DFT results

[r2SCAN with independent particles and HSE06's gap] ZnGeO3 ilmenite: Abbe number = 48.4, variation of the optical absorption onset with polarisation = 0.02 eV, high-frequency dielectric constant ε_∞ in the independent-particle approximation = 3.66, theoretical maximum solar cell efficiency for a film 500 nm thick = 0.0 %, absorption coefficient at 589 nm = 0.00 per μm